First-principles data

formula	space group	system	theory	remark	result	expt.
orthorhombic BiIr2Ca5	Fmmm, No. 69	-	r2SCAN meta-GGA	-	unit cell dimension a 10.92 Å; unit-cell parameter b 10.92 Å; unit-cell parameter c 14.91 Å	-
Mn3O4	I41/a	-	r2SCAN+U	-	bulk modulus 160 GPa	Mn3O4 (I41/amd): bulk modulus 137.4 GPa
rhombohedral ordered Hg0.6Zn0.4S0.2Te0.8	R3m, No. 160	-	r2SCAN meta-GGA	-	ρ 6.876 g/cc; average nearest-neighbor distance 2.680 Å; unit cell dimension a 4.416 Å; unit-cell parameter c 54.71 Å; average distance from the Hg site to its 4 nearest neighbors 2.777 Å	-
tetragonal HgP2	P43212, No. 96	V_P, site 8b at 0.02 0.02 0.63	r2SCAN with HSE06 band edges	further charges may be stable	(0/1-) CTL above the VBM 0.75 eV; (0/1-) CTL below the CBM 1.07 eV	-
ε-InSe	P-6m2, No. 187	sheet, 3 layers	r2SCAN+D3(BJ)	-	energy of cleavage 0.3 J/m²	-
tetragonal SnVRh2	I4/mmm, No. 139	-	r2SCAN meta-GGA	-	absolute value of the spin moment μS at the V site (SOC included) 1.80 μ_B	-
tetragonal BiCu2La3O8	P4mm, No. 99	Fe_Cu (site 1 of 2), 1 in 4	r2SCAN meta-GGA	-	DOS near EF (about ±0.4 eV) 0.105 states/eV per atom; largest on-site spin moment 2.729 μ_B	-
tetragonal Pd6MnAs	P4/mmm, No. 123	-	r2SCAN meta-GGA	-	size of the As NMR quadrupolar coupling CQ 4.92 MHz; position of the highest-frequency peak in the arsenic NQR spectrum 2.46 MHz	-